Simulation summary

Task: estimate the HSE06 hybrid DFT result for C4H7BrINTe2 (No. 9) (at 6 GPa).
Answer: maximum first-shell bond length around iodine 3.097 angstrom and relative change in volume ΔV/V0 -30.16 %